- Pa-3 PtP2 (100)/Im-3 IrP3 (100): r²SCAN+rVV10 with HSE06 band edges valence band offset of PtP2 with respect to IrP3 -1.16 eV, conduction band offset of PtP2 with respect to IrP3 -0.101 eV
- Pnma YAlO3 (110)/Pnma BaI2 (001): r²SCAN+rVV10 with HSE06 band edges valence band offset of YAlO3 with respect to BaI2 -1.91 eV, conduction band offset of YAlO3 with respect to BaI2 1.55 eV
- F-43m YNiSb(100) on Fm-3m BaS(100): r²SCAN+rVV10 with HSE06 band edges valence band offset of YNiSb with respect to BaS 2.91 eV, conduction band offset of YNiSb with respect to BaS 0.25 eV
- I4/mmm SnF4 (001)/F-43m InP (110), coincidence cell 2: r²SCAN+rVV10 with HSE06 band edges valence band offset of SnF4 with respect to InP -5.28 eV, conduction band offset of SnF4 with respect to InP -1.12 eV